Simulation summary

Cs2Po [No. 129]; r2SCAN+rVV10; average volume per atom: 55 Å³/atom